Simulation summary

Calculations on Sc3Mg5 (space group Cmmm, #65) with r2SCAN yield a formation energy per atom of -0.03 eV/atom.

Calculations on Cu3ZnGa2 (space group P4/mmm, #123) with vdW-DF yield a density of states within about 0.2 eV of the Fermi energy of 0.217 states/eV per atom.

With HSE06 + SOC, we obtain for holes in ZnInGaTeS3 (space group P1) a Seebeck coefficient at 900 K and a carrier concentration of 1e+18 cm⁻³ of 737 uV/K, a Seebeck coefficient at 900 K and a carrier concentration of 1e+19 cm⁻³ of 539 uV/K, a Seebeck coefficient at 900 K and a carrier concentration of 1e+20 cm⁻³ of 342 uV/K and a Seebeck coefficient at 900 K and a carrier concentration of 1e+21 cm⁻³ of 156 uV/K.

With r2SCAN, we obtain for TlOsF6 (space group R-3m, #166) a Tl 6s electron count per atom (filled states) of 2.0, a centre of gravity of the occupied Tl 6s states with respect to the top of the valence band of -2.48 eV, a Tl 6p electron count per atom (filled states) of 0.3, a centre of gravity of the occupied Tl 6p states with respect to the top of the valence band of -4.00 eV, an Os 5d electron count per atom (filled states) of 5.0 and a centre of gravity of the occupied Os 5d states with respect to the top of the valence band of -4.38 eV.

Calculations on ordered Hf0.5Zr0.5Fe2 (space group F-43m, #216) with r2SCAN yield a magnetization of 0.96 T and a degree of spin polarisation at the Fermi energy of 6 %.

With PBEsol, we obtain for SnIrF6 (space group R-3) (remark: doubtful) a density of states within about 0.2 eV of the Fermi energy of 0.775 states/eV per atom.

With r2SCAN+U, we obtain for Ti4V2O9 (space group Cc, #9) an average volume of titanium atoms by Bader partitioning of 7.6 Å^3, an average volume of vanadium atoms by Bader partitioning of 9.3 Å^3 and an average volume of oxygen atoms by Bader partitioning of 12.2 Å^3.

Calculations on TlGdTi2O6 (space group Pmc21) with HSE06 yield a theoretical bandgap of 2.17 eV.

Calculations on CaTiAs2 (space group R-3m, #166) with r2SCAN yield an ε_2^inter(3 eV) of 11 and an ε_2^inter(5 eV) of 8.4.

With r2SCAN+rVV10, we obtain for Rb2Pa2UTe6 (space group C2/m, #12) a bare plasma frequency ω_pl of 0.90 eV, a root-mean-square Fermi velocity of 1.69 ×10⁵ m/s, an interconnect figure of merit ρλ of 116 ×10⁻¹⁶ Ω m², a minimum unscreened plasma frequency of 0.29 eV, a maximum plasma frequency of 1.22 eV and a figure of merit ρλ along the optimal transport axis of 61.6 ×10⁻¹⁶ Ω m².

Calculations on ScWB4 (space group Immm) with r2SCAN yield a bare plasma frequency ω_pl of 6.00 eV, a root-mean-square Fermi velocity of 6.77 ×10⁵ m/s, an interconnect figure of merit ρλ of 9.99 ×10⁻¹⁶ Ω m², a minimum unscreened plasma frequency of 5.00 eV, a maximum plasma frequency of 6.54 eV and a figure of merit ρλ along the optimal transport axis of 8.82 ×10⁻¹⁶ Ω m².

Calculations on La5CO4 (space group I4/m) with r2SCAN yield a La 5d electron count per atom (filled states) of 1.7, a La 5d-band center vs. E_F (occupied states) of -3.07 eV, a La 4f electron count per atom (filled states) of 0.2, a La 4f-band center vs. E_F (occupied states) of -2.87 eV, a C 2p electron count per atom (filled states) of 3.0 and a C 2p-band center vs. E_F (occupied states) of -1.86 eV.

With r2SCAN, we obtain for MgBO2F (space group Pca21, #29) a formation energy per atom of -2.99 eV/atom.

With r2SCAN, we obtain for YMg2Au (space group Cmcm, #63) a formation energy per atom of -0.55 eV/atom.

With r2SCAN+DMFT at 600 K with a fixed double counting, we obtain for ErFe2Al (space group Pmma, #51) a relative change in resistivity for a tenfold reduction in the assumed scattering rate of 20 %, a paramagnetic PF (DMFT, 600 K) of 0.4 μW/(cm K²) and a paramagnetic-state electron thermal conductivity at 600 K from dynamical mean-field theory of 11.7 W m-1 K-1.

Calculations on Ag2MgAsS4 (space group I-4) with r2SCAN yield a total magnetic moment per atom of 0.10 μB per atom.

Calculations on Hf2Si (dihafnium silicide) (space group I4/mcm, #140) (temp. 600 K) with r2SCAN yield a cubic anharmonic force as a percentage of the harmonic force at classical thermal displacements of 15, a percent of heat-carrying phonon scattering due to four-phonon processes of 29 and a wave-like tunneling share of κ_L in percent of 0.00.

With r2SCAN, we obtain for Y3Ru3Ga (space group Cmcm) a density of electronic states at ε_F of 0.61 per eV per atom.

Calculations on Sr2ZnIn (space group P4/mmm, #123) with r2SCAN yield an ε_2^inter(0.5 eV) of 146, an ε_2^inter(0.75 eV) of 45, an ε_2^inter(1 eV) of 21, an ε_2^inter(1.25 eV) of 18, an ε_2^inter(1.5 eV) of 15 and an ε_2^inter(2 eV) of 11.

Calculations on La3CuZn (space group Cmcm) with r2SCAN yield a ⟨q_Bader⟩(La) of 0.85 e, a ⟨q_Bader⟩(Cu) of -1.29 e and a ⟨q_Bader⟩(Zn) of -1.25 e.

With r2SCAN, we obtain for Ca4InGe3 (space group Pmm2, #25) a C44 of 26.6 GPa, a C55 of 36.8 GPa and a C66 of 42.4 GPa.

Calculations on amorphous 66.3SnO2–12.4Al2O3–21.3WO3 (mol%) with r2SCAN+rVV10 (remark: a learned potential made the glass) yield an average Born effective charge of Al of 3.01 e, an average Born effective charge of O of -2.02 e, an average Born effective charge of Sn of 4.21 e and an average Born effective charge of W of 5.42 e.

With r2SCAN, we obtain for BaPd4In2Sn (space group R-3m) a V_zz(Ba) of -8.02 ×10²¹ V/m², a η_Q(Ba) of 0.00, a size of the Ba NMR quadrupolar coupling C_Q of 45.8 MHz, a Ba NQR frequency ν_NQR (highest line) of 22.9 MHz, a V_zz(In) of 10.0 ×10²¹ V/m² and a η_Q(In) of 0.00.

With r2SCAN, we obtain for K3Zn2HF6 (space group I4/mmm, #139) an electron density-of-states effective mass of 0.59 mₑ, an electron effective density of states (Nc) at 300 K of 1.1e+19 per cm³, an energy offset of the second conduction band from the first of 1.81 eV, an effective mass of holes of 4.5 mₑ, a hole DOS mass m_dh of 5.6 mₑ and an effective density of states in the valence band at 300 K of 3.4e+20 per cm³.